Computed values

Br6 In1 Ti1 [R-3] | PBEsol+SOC | density of states within about 0.2 eV of the Fermi energy: 0.361 states/eV per atom
Al5 Ni4 Rh1 [P3m1], at 2 GPa | PBEsol | density of states within about 0.2 eV of the Fermi energy: 0.583 states/eV per atom